Simulation summary

Compound; Space group; Method; Result
Li2CaCrO4; I-42m; r2SCAN+U; "electron DOS mass mde 28 m₀; effective density of states at the conduction band edge at 300 K 3.8e+21 cm⁻³; energy offset of the next same-spin conduction band 0.00 eV; hole effective mass mh* 7.0 m₀; hole density-of-states effective mass 8.9 m₀; effective DOS Nv (T = 300 K) 6.7e+20 cm⁻³"
InHfF₆; Fm3̄m; r²SCAN; "electron DOS mass mde 3.4 m₀; effective density of states at the conduction band edge at 300 K 1.6e+20 cm⁻³; energy offset of the next same-spin conduction band 2.74 eV; hole effective mass mh* 7.8 m₀; hole density-of-states effective mass 16 m₀; effective DOS Nv (T = 300 K) 1.6e+21 cm⁻³"
Ag₃TaO₄; C2/c; r²SCAN; "electron DOS mass mde 1.7 m₀; effective density of states at the conduction band edge at 300 K 5.3e+19 cm⁻³; CB1–CB2 separation 0.96 eV; hole effective mass mh* 1.8 m₀; hole density-of-states effective mass 3.6 m₀; effective DOS Nv (T = 300 K) 1.7e+20 cm⁻³"
C₁₀H₅Cl₂NO₂; P1̄; r2SCAN+rVV10; "electron DOS mass mde 8.0 m₀; effective density of states at the conduction band edge at 300 K 5.7e+20 cm⁻³; CB1–CB2 separation 0.02 eV; hole effective mass mh* 8.4 m₀; hole density-of-states effective mass 8.8 m₀; effective DOS Nv (T = 300 K) 6.6e+20 cm⁻³"
Li5CrBr2Cl6; Cmmm; r2SCAN+U; "electron DOS mass mde 6.2 m₀; effective density of states at the conduction band edge at 300 K 3.9e+20 cm⁻³; energy offset of the next same-spin conduction band 0.00 eV; spin splitting between the conduction band edges 1.40 eV; hole effective mass mh* 1.9 m₀; hole density-of-states effective mass 2.4 m₀"
CsPtHCl6; P1; r2SCAN+rVV10; "electron DOS mass mde 2.2 m₀; effective density of states at the conduction band edge at 300 K 8.3e+19 cm⁻³; CB1–CB2 separation 0.45 eV; hole effective mass mh* 3.4 m₀; hole density-of-states effective mass 6.6 m₀; effective DOS Nv (T = 300 K) 4.2e+20 cm⁻³"
RhNbO₄; C2/m; r²SCAN; "electron DOS mass mde 1.4 m₀; effective density of states at the conduction band edge at 300 K 4.1e+19 cm⁻³; CB1–CB2 separation 0.03 eV; hole effective mass mh* 0.67 m₀; hole density-of-states effective mass 1.6 m₀; effective DOS Nv (T = 300 K) 5.2e+19 cm⁻³"
RbPbIBr₂; P4/mbm; r2SCAN+rVV10; "electron DOS mass mde 0.50 m₀; effective density of states at the conduction band edge at 300 K 8.7e+18 cm⁻³; CB1–CB2 separation 0.47 eV; hole effective mass mh* 0.26 m₀; hole density-of-states effective mass 0.26 m₀; effective DOS Nv (T = 300 K) 3.4e+18 cm⁻³"
CuGa(SO₄)₂; C2/m; r²SCAN; "electron DOS mass mde 0.56 m₀; effective density of states at the conduction band edge at 300 K 1.1e+19 cm⁻³; CB1–CB2 separation 2.36 eV; hole effective mass mh* 14 m₀; hole density-of-states effective mass 18 m₀; effective DOS Nv (T = 300 K) 2e+21 cm⁻³"
KIr(PO₄)₂; C2/m; r²SCAN; "electron DOS mass mde 7.8 m₀; effective density of states at the conduction band edge at 300 K 5.5e+20 cm⁻³; energy offset of the next same-spin conduction band 0.19 eV; hole effective mass mh* 8.8 m₀; hole density-of-states effective mass 15 m₀; effective DOS Nv (T = 300 K) 1.5e+21 cm⁻³"
C36H26N8; P-1; r2SCAN+rVV10; "electron DOS mass mde 2.2 m₀; effective density of states at the conduction band edge at 300 K 8.1e+19 cm⁻³; CB1–CB2 separation 0.87 eV; hole effective mass mh* 1.2 m₀; hole density-of-states effective mass 1.8 m₀; effective DOS Nv (T = 300 K) 6.2e+19 cm⁻³"
Ca3PbTe4; Cmmm; r2SCAN+rVV10; "electron DOS mass mde 0.64 m₀; effective density of states at the conduction band edge at 300 K 1.3e+19 cm⁻³; CB1–CB2 separation 0.01 eV; hole effective mass mh* 1.2 m₀; hole density-of-states effective mass 2.8 m₀; effective DOS Nv (T = 300 K) 1.2e+20 cm⁻³"
UI₂Br₄; P1̄; r2SCAN+rVV10; "electron DOS mass mde 41 m₀; effective density of states at the conduction band edge at 300 K 6.6e+21 cm⁻³; CB1–CB2 separation 0.19 eV; hole effective mass mh* 2.2 m₀; hole density-of-states effective mass 4.1 m₀; effective DOS Nv (T = 300 K) 2.1e+20 cm⁻³"
MnAu₂(CN)₈·8H₂O; P1̄; r2SCAN+rVV10; "electron DOS mass mde 3.3 m₀; effective density of states at the conduction band edge at 300 K 1.5e+20 cm⁻³; energy offset of the next same-spin conduction band 0.08 eV; spin splitting between the conduction band edges 0.00 eV; hole density-of-states effective mass 12 m₀; effective DOS Nv (T = 300 K) 9.8e+20 cm⁻³"
Fr₂AgGaCl₆; Fm3̄m; r2SCAN+rVV10; "electron DOS mass mde 0.29 m₀; effective density of states at the conduction band edge at 300 K 4e+18 cm⁻³; CB1–CB2 separation 4.32 eV; hole effective mass mh* 0.93 m₀; hole density-of-states effective mass 5.6 m₀; effective DOS Nv (T = 300 K) 3.3e+20 cm⁻³"
La₂Cr₃O₁₂; Fddd; r²SCAN; "electron DOS mass mde 1.5 m₀; effective density of states at the conduction band edge at 300 K 4.8e+19 cm⁻³; CB1–CB2 separation 0.00 eV; hole effective mass mh* 8.4 m₀; hole density-of-states effective mass 13 m₀; effective DOS Nv (T = 300 K) 1.2e+21 cm⁻³"
Rb₃KMg₂Sn₂; Pm; r²SCAN; "electron DOS mass mde 0.40 m₀; effective density of states at the conduction band edge at 300 K 6.4e+18 cm⁻³; CB1–CB2 separation 0.05 eV; hole effective mass mh* 1.3 m₀; hole density-of-states effective mass 1.7 m₀; effective DOS Nv (T = 300 K) 5.5e+19 cm⁻³"
DyCrO3; Pnma; r2SCAN+U; "electron DOS mass mde 3.8 m₀; effective density of states at the conduction band edge at 300 K 1.9e+20 cm⁻³; energy offset of the next same-spin conduction band 0.00 eV; hole effective mass mh* 3.8 m₀; hole density-of-states effective mass 7.7 m₀; effective DOS Nv (T = 300 K) 5.4e+20 cm⁻³"
C₈H₁₈Cl₃O₅Pr; P1̄; r2SCAN+rVV10; "electron DOS mass mde 15 m₀; effective density of states at the conduction band edge at 300 K 1.4e+21 cm⁻³; CB1–CB2 separation 0.04 eV; hole effective mass mh* 6.9 m₀; hole density-of-states effective mass 7.1 m₀; effective DOS Nv (T = 300 K) 4.7e+20 cm⁻³"
promethium trifluoride; I4/mmm; r²SCAN; "electron DOS mass mde 0.55 m₀; effective density of states at the conduction band edge at 300 K 1e+19 cm⁻³; CB1–CB2 separation 0.96 eV; hole effective mass mh* 8.2 m₀; hole density-of-states effective mass 11 m₀; effective DOS Nv (T = 300 K) 9e+20 cm⁻³"
Sr2Cu(SeO3)2Cl2; P21/c; r²SCAN; "electron DOS mass mde 15 m₀; effective density of states at the conduction band edge at 300 K 1.4e+21 cm⁻³; energy offset of the next same-spin conduction band 0.00 eV; hole effective mass mh* 14 m₀; hole density-of-states effective mass 7.5 m₀; effective DOS Nv (T = 300 K) 5.2e+20 cm⁻³"
CrVMoO₆; P4₂nm; r2SCAN+U; "electron DOS mass mde 1.6 m₀; effective density of states at the conduction band edge at 300 K 5.1e+19 cm⁻³; energy offset of the next same-spin conduction band 0.70 eV; spin splitting between the conduction band edges 1.15 eV; hole effective mass mh* 2.6 m₀; hole density-of-states effective mass 10 m₀"
PbIn₂Br₆; R3; r2SCAN+rVV10; "electron DOS mass mde 0.87 m₀; effective density of states at the conduction band edge at 300 K 2.1e+19 cm⁻³; CB1–CB2 separation 1.45 eV; hole effective mass mh* 2.3 m₀; hole density-of-states effective mass 5.2 m₀; effective DOS Nv (T = 300 K) 3e+20 cm⁻³"
LaNb₃O₉; P2₁/m; r²SCAN; "electron DOS mass mde 1.7 m₀; effective density of states at the conduction band edge at 300 K 5.7e+19 cm⁻³; CB1–CB2 separation 0.05 eV; hole effective mass mh* 6.1 m₀; hole density-of-states effective mass 16 m₀; effective DOS Nv (T = 300 K) 1.6e+21 cm⁻³"
titanium(IV) sulfide; R3̄m; r2SCAN+rVV10; "electron DOS mass mde 2.2 m₀; effective density of states at the conduction band edge at 300 K 8.4e+19 cm⁻³; CB1–CB2 separation 1.42 eV; hole effective mass mh* 0.25 m₀; hole density-of-states effective mass 0.78 m₀; effective DOS Nv (T = 300 K) 1.7e+19 cm⁻³"
NaNi2Mo2O10H3; C2/m; r2SCAN+U; "electron DOS mass mde 8.4 m₀; effective density of states at the conduction band edge at 300 K 6.1e+20 cm⁻³; energy offset of the next same-spin conduction band 0.00 eV; hole effective mass mh* 3.9 m₀; hole density-of-states effective mass 7.1 m₀; effective DOS Nv (T = 300 K) 4.8e+20 cm⁻³"
Ag₄TiS₅; I4; r²SCAN; "electron DOS mass mde 0.94 m₀; effective density of states at the conduction band edge at 300 K 2.3e+19 cm⁻³; CB1–CB2 separation 1.28 eV; hole effective mass mh* 0.58 m₀; hole density-of-states effective mass 2.9 m₀; effective DOS Nv (T = 300 K) 1.2e+20 cm⁻³"
BiTaO4; I41/a; r²SCAN; "electron DOS mass mde 7.3 m₀; effective density of states at the conduction band edge at 300 K 5e+20 cm⁻³; CB1–CB2 separation 0.00 eV; hole effective mass mh* 1.6 m₀; hole density-of-states effective mass 4.7 m₀; effective DOS Nv (T = 300 K) 2.5e+20 cm⁻³"
Rb₂LiBrF₆; Pmmn; r²SCAN; "electron DOS mass mde 3.4 m₀; effective density of states at the conduction band edge at 300 K 1.6e+20 cm⁻³; CB1–CB2 separation 0.00 eV; hole effective mass mh* 15 m₀; hole density-of-states effective mass 14 m₀; effective DOS Nv (T = 300 K) 1.3e+21 cm⁻³"
C₈H₅FeNO₂S; P1̄; r2SCAN+rVV10; "electron DOS mass mde 12 m₀; effective density of states at the conduction band edge at 300 K 1.1e+21 cm⁻³; CB1–CB2 separation 0.00 eV; hole effective mass mh* 23 m₀; hole density-of-states effective mass 12 m₀; effective DOS Nv (T = 300 K) 1.1e+21 cm⁻³"
RbNaFeBr₄; P2₁; r2SCAN+U+rVV10; "electron DOS mass mde 23 m₀; effective density of states at the conduction band edge at 300 K 2.8e+21 cm⁻³; energy offset of the next same-spin conduction band 0.16 eV; hole effective mass mh* 11 m₀; hole density-of-states effective mass 8.6 m₀; effective DOS Nv (T = 300 K) 6.3e+20 cm⁻³"
BaRh₄S₈; C2/m; r²SCAN; "electron DOS mass mde 1.9 m₀; effective density of states at the conduction band edge at 300 K 6.8e+19 cm⁻³; CB1–CB2 separation 0.26 eV; hole effective mass mh* 2.1 m₀; hole density-of-states effective mass 2.4 m₀; effective DOS Nv (T = 300 K) 9.1e+19 cm⁻³"